Simulation summary

With r2SCAN+rVV10 with HSE06 band edges, we obtain for BaZnF₄(010) covered by VN(100) (remark: this method failed a lab check: a barrier's change between two metals on one substrate) an electron barrier of 0.94 eV and a hole barrier of 6.23 eV.

Calculations on Mo₂Si in I4/mcm (+1.8% shear strain between [100] and [001]) with PET-OMAD-S (machine-learned potential) yield an energy relative to the unstrained cell of 1.920 meV/atom and a shear stress of 2.443 GPa.

Calculations on Tl₂Hg₂PdCl₈ in C2/m with r2SCAN+rVV10 yield a mean electron mass of 2.40 electron masses.

With OFR2, we obtain for neutral antisite chromium on the iron sublattice in FeCr₂O₄ in Cmcm (42-atom cell) a net spin moment of the cell of 0.031 μB and a largest spin moment on one atom of 3.502 μB.

With r2SCAN+rVV10, we obtain for ordered Cd₀.₇₅Zn₀.₂₅Se in P4̄3m (at 300 K) a cubic forces at classical thermal displacements percent of harmonic of 23, a four phonon percent of heat carrying phonons scattering of 28 and a tunnelling percent of conductivity of 3.

Calculations on NaSrPS₄ in P2₁/m with r2SCAN+rVV10 yield an electrons per atom (filled shells, P 3p) of 2.8, an electrons per atom (filled shells, S 3p) of 4.8 and a band centre from the valence band top (filled shells, S 3p) of -2.00 eV.

Calculations on LaLuZrGa₂ in I4̄m2 (at 4 GPa) with DFT-PBEsol yield a density of states within about 0.2 eV of the Fermi level of 0.991 states/eV per atom.

With DFT (r2SCAN), we obtain for the (001) surface plane of La₂MgZn₄Ga₃ in P4̄m2 (top layer a half-occupied layer of Zn, then La and, on the other side, top layer a half-occupied layer of Zn, then MgGa) a mean surface energy of 1.19 J/m² and a mean tensile surface stress averaged over directions of 0.3 N/m.